First-principles data

DFT-r2SCAN gives the (100) surface of TaNb4 (space group I4/m) (ending in Nb over Nb and Ta) a surface energy of 2.5 J/m2.
DFT-HSE06 gives the PbCd2Se3 (010) surface (space group C2/c) (12.3 Å slab) a surface energy of 0.2 J/m2.
DFT-HSE06 gives the (100) surface of Pd7CuAs2 (space group I4/mmm) (4.0 Å film) (remark: doubtful: it includes the strain energy of another functional's geometry) a surface energy of 1.1 J/m2.
DFT-r2SCAN predicts that the GaRuO4 (110) surface (space group P2/c) has a surface energy of 1.2 J/m2.
r²SCAN+rVV10 predicts that the BaCa2MgSi2O8 (11-20) surface (space group P-3) has a surface energy of 1.3 J/m2.
DFT-r2SCAN predicts that the Ba5Bi2O2 (001) surface (space group Pnma) has a surface energy of 0.5 J/m2.
DFT-r2SCAN predicts that the Rh2WO6 (110) surface (space group P42/mnm) (terminated by 3 O over Rh4W2O6) has a surface energy of 1.3 J/m2.
DFT-r2SCAN gives the CaCu2Al (0001) surface (space group R-3m) a surface energy of 1.1 J/m2.
DFT-r2SCAN gives the chromium dinitride (10-10) surface (space group P63/mmc) (terminated by Cr over 4 N) a surface energy of 3.1 J/m2.
DFT-r2SCAN gives the BaAuSn (110) surface (space group Imm2) a surface energy of 0.7 J/m2.
r²SCAN+U+rVV10 predicts that the sodium ferrate (010) surface (space group Cmcm) (remark: may be polar) has a surface energy of 0.9 J/m2.
DFT-r2SCAN predicts that the CoBe3 (110) surface (space group I4/mmm) has a surface energy of 2.9 J/m2.
r²SCAN+rVV10 predicts that the BiAsSe3 (301) surface (space group Pnma) has a surface energy of 0.3 J/m2.
DFT-r2SCAN gives the (021) surface of TiTa3Si2 (space group Cmmm) a surface energy of 2.6 J/m2.
DFT-r2SCAN predicts that the Sc2PdAl (111) surface (space group Fm-3m) has a surface energy of 1.4 J/m2.
MACE-MPA-0 (machine-learned potential) gives the CrCo3 (0001) surface (space group P63/mmc) (3.9 Å slab) a surface energy of 2.2 J/m2.